DFT results

tetragonal O$_3$PbTi (#99) was studied in PET-OMAD-S (machine-learned potential) (remark: doubtful: it relaxed to a cell whose proportions differ from the given one's by over 8%), where its volume of the conventional unit cell equals 63.20 Å³ and its number of formula units Z equals 1.
Within DFT-PBEsol, AsIn$_4$N$_2$P (#82) is found to have a volume of the conventional unit cell (Z = 2) of 325.2 Å³.